Calculated properties

crystal  space group  functional  reflectance at 450 nm [%]  reflectance at 550 nm [%]  reflectance at 633 nm [%]  reflectance at 650 nm [%]
Co<sub>2</sub>NiZnN  No. 123  DFT-r2SCAN  37  47  51  51
Hf<sub>2</sub>ZrCu  No. 123  DFT-r2SCAN  54  58  59  59